{"compound": "orthorhombic Ca2SnSe2S", "space_group": "Imm2, orthorhombic", "method": "PBEsol", "unit cell volume [Å³]": 299.7, "number of atoms in the cell": 12}
{"compound": "monoclinic Sr2Cu2IrO5", "space_group": "C2/m, monoclinic", "method": "r2SCAN", "conventional cell volume [Å³]": 2066, "number of atoms in the cell": 160}
{"compound": "trigonal Ge2Ga2O5", "space_group": "P-3m1, trigonal", "method": "rVV10", "conventional cell volume [Å³]": 109.8, "number of formula units Z": 1}
{"compound": "chalcopyrite cadmium tin phosphide", "method": "AM05", "unit cell volume [Å³]": 402.6, "number of atoms in the cell": 16, "volume per atom [Å³]": 25.16}
{"compound": "tetragonal Hf5VSb2", "space_group": "I4/mcm, tetragonal", "method": "r2SCAN", "unit cell volume (Z = 4) [Å³]": 672.6, "volume per atom [Å³]": 21.02}
{"compound": "orthorhombic SnSiO4", "space_group": "Cmmm, orthorhombic", "method": "N12", "unit cell volume (12 atoms) [Å³]": 116.7, "volume per atom [Å³]": 9.727}
{"compound": "Cu3AsSe4", "space_group": "Pmn21", "method": "PET-MAD-S 1.6 (machine-learned potential)", "cell volume (16 atoms) [Å³]": 342.2, "volume per atom [Å³]": 21.38}
{"compound": "hexagonal TbMn6Ge6", "space_group": "P6/mmm, hexagonal", "method": "r2SCAN", "unit cell volume (13 atoms) [Å³]": 189.7, "volume per atom [Å³]": 14.59}
{"compound": "trigonal Ti3H", "space_group": "P-3m1, trigonal", "method": "r2SCAN", "unit cell volume (Z = 4) [Å³]": 214.9}
{"compound": "GeAs2", "space_group": "Pbam", "method": "r2SCAN+D3(BJ)", "conventional cell volume (Z = 8) [Å³]": 571.5}
{"compound": "Nb3V2Ge", "space_group": "C2/m", "method": "r2SCAN", "volume of the unit cell (Z = 20) [Å³]": 1906}
{"compound": "trigonal Cd5NiO6", "space_group": "P31m, trigonal", "method": "PBEsol", "unit cell volume (Z = 1) [Å³]": 182.0}